Simulation summary

According to HSE06, the triclinic C₇H₇NO₅U (001) surface in P1̄, no. 2 (top layer 2 H, then H, from the bulk band edges) has an E_vac − E_CBM of 2.72 eV.